1. ordered AlTe0.5S0.5 in Fmmm, no. 69: r²SCAN cell volume V (32 atoms) 823.4 Å³
2. KO in C2/m, no. 12: GGA-PBEsol unit cell volume 153.3 Å³, number of atoms in the cell 8, volume per atom 19.17 Å³
3. Y3PBi2 in P-3m1, no. 164: PET-OMAD-S (machine-learned potential) cell volume (6 atoms) 163.4 Å³
4. Al3RhSc3Si2 in P-62m, no. 189: r²SCAN unit cell volume 152.6 Å³, number of formula units Z 1